Calculated properties

According to r2SCAN+rVV10, KPdPSe4 (space group I4/mcm) has a K 3p orbital occupancy per atom of 6.0, a mean energy of the filled potassium 3p states measured from the valence band edge of -13.33 eV, a Pd 4d orbital occupancy per atom of 9.0, a mean energy of the filled palladium 4d states measured from the valence band edge of -2.14 eV, a P 3p orbital occupancy per atom of 2.9 and a Se 4p orbital occupancy per atom of 4.5.